K₅Pu₃O₁₂ (P-62m) by r2SCAN meta-GGA -> net spin moment 0.25 Bohr magnetons per atom
Ca3Fe7Si6O24 (P1) by r²SCAN+U -> net spin moment 0.12 Bohr magnetons per atom
RbPuGe₂Cl₈ (P-1) by r²SCAN+rVV10 -> net spin moment 0.42 Bohr magnetons per atom
CoAuCu (P3m1), +3% equibiaxial strain in (11-20), other strain components zero by HISS -> net spin moment 0.68 Bohr magnetons per atom
Tl3Cr2PuS6 (C2/m) by r2SCAN meta-GGA -> net spin moment 0.92 Bohr magnetons per atom
Rb₃Sc₃NpS₈ (R-3m) by r²SCAN+rVV10 -> net spin moment 0.00 Bohr magnetons per atom
Ti₂Al (Cmcm), in the V₂Al lattice by HSE06 hybrid DFT -> net spin moment 0.51 Bohr magnetons per atom
WRuB₄ (P-6m2) by r2SCAN meta-GGA -> net spin moment 0.00 Bohr magnetons per atom
Tl₃Rh₂NpSe₆ (C2/m) by r2SCAN meta-GGA -> net spin moment 0.00 Bohr magnetons per atom
BaMg₂LaMn (P4/mmm) by PBEsol+SOC -> net spin moment 0.30 Bohr magnetons per atom
KMnMo2O8 (P-1) by r²SCAN+U -> net spin moment 0.00 Bohr magnetons per atom
MnFe₂Al₃ (Cmmm) by GGA-PBEsol -> net spin moment 0.00 Bohr magnetons per atom
C13H9N5Cl2 (P-1) by r²SCAN+D4 -> net spin moment 0.00 Bohr magnetons per atom
BaFeS2O8 (P-3m1), -0.75% uniaxial strain along [0001] by HSE06 hybrid DFT -> net spin moment 0.33 Bohr magnetons per atom
CuCrF₆ (R-3) by r²SCAN+U -> net spin moment 0.12 Bohr magnetons per atom
InSbTe (Pnma) by r²SCAN+rVV10 -> net spin moment 0.00 Bohr magnetons per atom
Y₄Co₃IO₁₄ (R-3m) by r²SCAN+U (remark: the magnetic order is undecided) -> net spin moment 0.09 Bohr magnetons per atom
Na₂MnSc₂S₆ (C2/m) by r2SCAN meta-GGA -> net spin moment 0.27 Bohr magnetons per atom
CeU3O8 (Cmmm) by r²SCAN+U -> net spin moment 0.50 Bohr magnetons per atom
Mn₄Co₈SnPb₃ (Pm-3m) by SCAN+rVV10 -> net spin moment 1.37 Bohr magnetons per atom
Sc₂Ni₁₅Ir₂ (R-3m) by r2SCAN meta-GGA -> net spin moment 0.50 Bohr magnetons per atom
BiSiTe₃ (P-31m) by r²SCAN+rVV10 -> net spin moment 0.00 Bohr magnetons per atom
RaHf₂N₃ (P-3m1) by r2SCAN meta-GGA -> net spin moment 0.00 Bohr magnetons per atom
Mn₂RuP₃ (Pnma) by r2SCAN meta-GGA -> net spin moment 0.00 Bohr magnetons per atom
Gd₂S₂Te (P-3m1), in the Ac₂S₂Te lattice by CAM-B3LYP -> net spin moment 2.80 Bohr magnetons per atom
C₇H₁₉Cl₂CuN₃ (P-1) by r²SCAN+rVV10 -> net spin moment 0.00 Bohr magnetons per atom
Tl₂VBr₅ (Cmcm) by r²SCAN+U+rVV10 -> net spin moment 0.00 Bohr magnetons per atom
BaTi₂Se₅ (P2₁/m) by r²SCAN+rVV10 -> net spin moment 0.00 Bohr magnetons per atom
Ce₂Se₂BrCl (P-4m2) by GGA-PBEsol -> net spin moment 0.32 Bohr magnetons per atom
Ba₃Sr₉Bi₄Br₁₂ (C2) by HSE06 hybrid DFT -> net spin moment 0.00 Bohr magnetons per atom
Ga₄GeSb₂Se (I-42m) by r²SCANh -> net spin moment 0.00 Bohr magnetons per atom
YNbSi (P4/nmm) by r2SCAN meta-GGA -> net spin moment 0.22 Bohr magnetons per atom